{"formula": "TaVO₅", "sg": "Pmc2₁", "xc": "PET-OMAD-S+D3(BJ) (machine-learned potential)", "unit cell volume (Z = 2) [Å³]": 207.6}
{"formula": "ordered Si₀.₅Ge₀.₅C", "sg": "P3m1", "xc": "r²SCAN", "unit cell volume (16 atoms) [Å³]": 177.9, "volume per atom [Å³]": 11.12}
{"formula": "BaZr₂Ru₃", "sg": "P4/mmm", "xc": "PBEsol", "unit cell volume (6 atoms) [Å³]": 114.1}
{"formula": "TlGaSeTe", "sg": "P4mm", "xc": "r²SCAN", "unit cell volume [Å³]": 110.9, "number of formula units Z": 1}